Calculated properties

| compound | space group | method | unscreened plasma energy of free electrons [eV] | least unscreened plasma energy over polarisations [eV] | lowest plasmon [eV] | width of clear window above plasmon [eV] | plasmonic quality −ε1/ε2 at 633 nm | sunlight absorbed by an opaque piece [%] |
|---|---|---|---|---|---|---|---|---|
| TiMg₄Sc₅ | P4/mmm | r²SCAN | 3.10 | 1.45 | 4.33 | 0.00 | 0.38 | 40 |